DFT results

At the DFT (r2SCAN) level, EuV<sub>2</sub>Al<sub>20</sub> (Fd-3m, no. 227) shows a V<sub>zz</sub> at the Eu nucleus of 0.00 ×10²¹ V/m², a V<sub>zz</sub> at the V nucleus of -2.39 ×10²¹ V/m², a quadrupole asymmetry parameter for vanadium of 0.00, an absolute value of the nuclear quadrupole coupling constant of vanadium of 3.01 MHz and a position of the highest-frequency peak in the vanadium NQR spectrum of 0.645 MHz.

According to hybrid DFT (HSE06), C14H10CoN6O4 (Cc) has a computed minimum direct energy gap of 4.09 eV.

At the r2SCAN + SOC level, holes in Bi<sub>6</sub>TeO<sub>12</sub> (R-3, no. 148) shows a thermopower S with 1e+18 carriers/cm³ at 900 K of 787 μV/K, a thermopower S with 1e+19 carriers/cm³ at 900 K of 588 μV/K, a thermopower S with 1e+20 carriers/cm³ at 900 K of 390 μV/K and a thermopower S with 1e+21 carriers/cm³ at 900 K of 195 μV/K.

At the DFT (r2SCAN) level, TaB on SiGe(110) shows an interface energy of 1.70 J/m2.

According to DFT (r2SCAN), ScSn<sub>2</sub> (I4<sub>1</sub>/amd, no. 141) has a Δa/a (%) per 1% ΔV/V of 0.25 and a percent change in lattice parameter c per 1% change in volume of 0.50.

According to DFT (r2SCAN), Mg2PAt (I-42d) has a V/N of 31.5 Å^3/atom.

At the WC level, a (11-20) slab of SrCu<sub>2</sub>Se<sub>2</sub> (P-3m1, no. 164) (10.3 Å slab) shows a computed minimum direct band gap of 0.671 eV.

According to DFT (r2SCAN), ZnInGaO4 (Cmcm) has a ΔE<sub>f</sub> of -1.84 eV per atom.

At the DFT-PBEsol level, Co<sub>3</sub>Al<sub>2</sub>Si (P4/mmm, no. 123) (compare: elements) shows a PBEsol equilibrium volume of 10.98 Å^3/atom, a PBEsol formation energy of -0.629 eV per atom and a highest PBEsol on-site magnetic moment of 0.48 μ_B.

At the DFT (r2SCAN) level, O 1s core electrons in VO<sub>2</sub>(A) (P4/ncc, no. 130) (reference: IrO2, in space group 136) shows an initial-state shift of -1.05 eV.

According to r2SCAN with HSE06 band edges, a Ca<sub>i</sub> center in Ca<sub>4</sub>Ta<sub>2</sub>O<sub>9</sub> (P2<sub>1</sub>/c, no. 14) (optimal growth conditions for forming the defect) (remark: further charges may be stable) has a charge-state +2 formation energy (E<sub>F</sub> at the VB maximum) of -3.96 eV.

According to optB88-vdW, FeCo<sub>4</sub>Pt (P6/mmm, no. 191) (under +1.5% shear between [0001] and [11-20]) has a net magnetization of 1.62 Bohr magnetons per atom.

At the DFT (r2SCAN) level, Bi2MgO4 (P42/mbc) shows a high-frequency relative permittivity of 4.59, a phonon contribution to the static permittivity of 8.07, a refractive index of 2.14, an optical birefringence of 0.021, a normal-incidence reflectance below the band gap of 0.132 and an optical polarizability of 14.7 Å³ per formula unit.

At the DFT (r2SCAN) level, MnSc<sub>2</sub>ZrS<sub>6</sub> (R3, no. 146) (T/K = 300) shows a size of cubic forces relative to harmonic forces in per cent for classical thermal motion of 19, a Γ<sub>4ph</sub> as a percentage of Γ<sub>total</sub> for heat-carrying phonons of 6 and a percentage contribution of tunneling to thermal conductivity of 11.

According to r2SCAN+U, TlHg2UI6 (R-3) has an n-type DOS effective mass of 3.5 m0, an effective density of states for electrons at T = 300 K of 1.7e+20 cm^-3, a gap to the next-higher conduction band in the same spin channel of 0.01 eV, a m<sub>h</sub>* of 4.7 m0, a m<sub>h</sub>* (DOS) of 5.4 m0 and a N<sub>V</sub> (300 K) of 3.1e+20 cm^-3.

According to DFT (r2SCAN), LaAuOTe (Cmme, no. 67) has a maximum phonon wavenumber of 496 cm-1, a highest Γ-point LO phonon wavenumber of 496 cm-1, a ⟨ω<sub>ph</sub>⟩ of 159 cm-1, an equivalent Debye temperature for the first phonon frequency moment of 306 K, a width of the largest phonon bandgap of 39 cm-1 and a zero-point energy correction of 29.6 meV atom⁻¹.